Task: estimate the r2SCAN and r2SCAN+rVV10 result for Ba2MgAsP in Cmc21.
Answer: highest LO frequency of the IR-active modes 297 cm⁻¹

Q: What does r2SCAN and r2SCAN+rVV10 give for InYGeS$_{4}$ in P2$_{1}$?
A: The highest LO frequency of the IR-active modes is 425 cm⁻¹.

Q: What does r²SCAN give for SrCaZnAsP in Cmc21?
A: The highest LO frequency of the IR-active modes is 306 cm⁻¹.

Q: What does r²SCAN give for CaBi2HfO6 in R3?
A: The highest LO frequency of the IR-active modes is 660 cm⁻¹.

Q: What does r2SCAN+U and HSE06 give for columbite-type nickel(II) metavanadate in Pbcn?
A: The highest LO frequency of the IR-active modes is 918 cm⁻¹.

Task: estimate the r2SCAN and r2SCAN+rVV10 result for Cs2Te3 in Cmc21.
Answer: highest LO frequency of the IR-active modes 167 cm⁻¹

Q: What does r2SCAN+U give for Sc$_{2}$Ni$_{2}$O$_{7}$ in Fd$\bar{3}$m?
A: The highest LO frequency of the IR-active modes is 725 cm⁻¹.

Q: What does r2SCAN and r2SCAN+rVV10 give for Zn$_{2}$CdMg$_{2}$Te$_{5}$ in I$\bar{4}$m2?
A: The highest LO frequency of the IR-active modes is 302 cm⁻¹.